Calculations on CaAuC₄ in P6/mmm with r2SCAN yield a volume of the conventional unit cell of 168.7 Å³ and a number of formula units Z of 2.